Calculated properties

DFT (PBEsol) predicts that Zr4TaAl3 (I4/mcm, #140) (compare: elements) has a volume in PBEsol of 19.30 Å³ per atom, a formation energy in PBEsol of -0.361 eV per atom and a largest moment on an atom in PBEsol of 0.00 μB.